formula	symmetry	system	theory	remark	result
rhombohedral La2BiSb	R-3m	-	r2SCAN+rVV10	-	formation energy per atom -1.41 eV/atom
tetragonal MgNiRh2C	P4/mmm	-	r²SCAN	-	ω_p 2.07 eV; r.m.s. Fermi speed 4.27 ×10⁵ m/s; resistivity–mean free path product (ρλ) 54.9 ×10⁻¹⁶ Ω m²; smallest principal plasma frequency 1.91 eV; maximum plasma frequency 2.37 eV; product of resistivity and electron mean free path along the most favourable axis 52.5 ×10⁻¹⁶ Ω m²
CaIn4Zn2	I4/mmm	-	MACE-MPA-0 (machine-learned potential)	-	lowest ω_opt(Γ) (< 0 if imaginary) -31.03 1/cm
orthorhombic Zr2Al3 (120) surface	Fdd2	-	r²SCAN	-	surface energy per unit area 1.83 J/m²
monoclinic Na5Zr2F13	C2/m	electron carriers	r2SCAN+SOC	The electrons are so heavy that they may hop rather than move in bands, which the calculation assumes	thermopower S with 1e+18 carriers/cm³ at 300 K -724 uV/K; thermopower S with 1e+19 carriers/cm³ at 300 K -526 uV/K; thermopower S with 1e+20 carriers/cm³ at 300 K -329 uV/K; thermopower S with 1e+21 carriers/cm³ at 300 K -137 uV/K
tetragonal Ta4NiGe	P4/mcc	-	r²SCAN	-	average QTAIM atomic volume of Ta 16.4 Å³; average QTAIM atomic volume of Ni 14.1 Å³; average QTAIM atomic volume of Ge 17.2 Å³
hexagonal titanium monoantimonide	P63/mmc	-	r²SCAN	-	Ti spin moment magnitude (with SOC) 0.57 Bohr magnetons
tetragonal LaCoCuGe2	I-4m2	-	r2SCAN+SOC	-	Co orbital moment for magnetization along the c axis 0.076 Bohr magnetons; Cu orbital moment for magnetization along the c axis 0.005 Bohr magnetons; m_orb(Co) for M ∥ a 0.078 Bohr magnetons; m_orb(Cu) for M ∥ a 0.001 Bohr magnetons
Zn0.0625Cd0.9375Se/Zn0.1875Cd0.5Mg0.3125Se on Zn0.125Cd0.875Se(001)	-	-	HSE06+SOC	-	conduction band offset ΔE_c (positive if lower in Zn0.0625Cd0.9375Se) 0.416 eV; valence band offset ΔE_v (positive if lower in Zn0.1875Cd0.5Mg0.3125Se) 0.212 eV; computed energy gap of Zn0.0625Cd0.9375Se 1.41 eV; computed energy gap of Zn0.1875Cd0.5Mg0.3125Se 2.04 eV
hexagonal In3AsO4	P63	-	HSE	-	electron band mass 0.53 m_0
cubic Pd7Al	Fm-3m	-	r²SCAN	-	compression modulus 186 GPa
tetragonal Ba2MgGa4Ge3	P-4m2	-	r²SCAN	-	Ba 5d partial density of states at the Fermi level per eV per Ba atom 0.33; Ga 4s partial density of states at the Fermi level per eV per Ga atom 0.10; Ga 4p partial density of states at the Fermi level per eV per Ga atom 0.32; Ge 4s partial density of states at the Fermi level per eV per Ge atom 0.084; Ge 4p partial density of states at the Fermi level per eV per Ge atom 0.21
triclinic Ba7Cr(BO3)6	P-1	-	r2SCAN+U	-	local magnetic moment on Cr 1.82 Bohr magnetons
perovskite rubidium manganese trifluoride	Pm-3m	-	GGA-PBEsol	not the ground state	magnetization M 1.00 Bohr magnetons per atom
In0.4375Ga0.5625As/In0.4375Al0.375Ga0.1875As on In0.9375Al0.0625P(001)	-	-	HSE06+SOC	-	conduction band offset ΔE_c (positive if lower in In0.4375Ga0.5625As) 0.356 eV; valence band offset ΔE_v (positive if lower in In0.4375Al0.375Ga0.1875As) 0.214 eV; computed energy gap of In0.4375Ga0.5625As 0.677 eV; computed energy gap of In0.4375Al0.375Ga0.1875As 1.25 eV
Fm-3m Rb2PtCl6 (111)/P-1 Fe3Al2Si3 (001) interface	-	-	r2SCAN+rVV10	-	work of separation 1.18 J/m²; minimum interfacial distance 2.22 angstrom; interfacial dipole 0.76 eV
Ag4AuIn	C2/m	-	r²SCAN	-	single-crystal elastic constant C11 139 GPa; single-crystal elastic constant C12 92.3 GPa; single-crystal elastic constant C13 78.5 GPa; single-crystal elastic constant C22 122 GPa; single-crystal elastic constant C23 95.3 GPa; single-crystal elastic constant C33 145 GPa
trigonal ordered TaW0.5Mo0.5N2	P3m1	-	GAM	-	N(E) within ~0.4 eV of E_F 0.310 states/eV per atom
triclinic La6IrI10	P-1	193Ir Mössbauer parameters	r2SCAN+rVV10	-	isomer shift at Ir nuclei with respect to a metallic Ir absorber 3.53 mm/s
monoclinic IrVO5	C2/c	temperature: 300	Boltzmann equation in PET-OMat, on a structure that the potential relaxed and DFT didn't	without scattering by electrons or spins	lattice thermal conductivity κ_b at 300 K from BTE calculations with an ML potential 4.21 W m⁻¹ K⁻¹; c-axis lattice thermal conductivity at 300 K from the Boltzmann transport equation with a machine-learned potential 9.51 W m⁻¹ K⁻¹
trigonal RbLaPbF6	P3	-	GGA-PBEsol	doubtful	electron band mass 2.07 m_0
CaMnTi2O6	P42mc	-	r2SCAN+U	-	shortest Ti–O distance 1.87 angstrom; shortest Mn–O distance 2.09 angstrom; shortest Ca–O distance 2.33 angstrom
monoclinic Y2NBr2Cl	C2/m	-	r2SCAN+rVV10	-	electric field gradient V_zz at N 1.76 ×10²¹ V/m²; N-site field-gradient asymmetry parameter 0.34; modulus of the nitrogen nuclear quadrupole coupling e²Qq/h 0.872 MHz; highest N NQR frequency 0.729 MHz; electric field gradient V_zz at Cl 3.41 ×10²¹ V/m²; Cl-site field-gradient asymmetry parameter 0.10
SrCaCrNbO6	Pc	-	HSE	-	computed electronic band gap 3.90 eV